Crystal	Symmetry	Functional	Remark	Result
GdBiO3	R-3	HSE06	-	total spin moment 0.00 μB per formula unit
TiRh8Cu3Sn4	Pm-3m	r2SCAN	-	total magnetic moment 0.00 μB per formula unit
RuCo2Ni2	R-3m	SCAN+rVV10	another spin order may be lower	magnetic moment per formula unit 4.98 μB
BiScTe3	Pnma	HSE06+D3	-	net magnetic moment 0.00 μB per formula unit
AlO2H	R-3m	PBE	-	magnetic moment 0.00 μB/formula unit
Sr2LaFeO6	Fm-3m	SCAN	not the ground state	total spin moment 3.0 μB/formula unit
AmCd3P3	P6_3/mmc	r2SCAN	-	magnetic moment 0.00 μB/formula unit
Zr2V12Fe5	R-3m	PBE	another spin order may be lower	net magnetic moment 4.73 μB/formula unit
Cu2MnSnSe3S	Cm	r2SCAN	-	total magnetic moment 0.00 μB per formula unit
Li2CdGeO4	I-42m	HSEsol	-	magnetic moment 0.00 μB per formula unit
YbAuGe	P6_3/mmc	PBE	-	net magnetic moment 0.00 μB/formula unit
CaMgCoGa2	P4/mmm	PBEsol+SOC	-	magnetic moment 0.22 μB per formula unit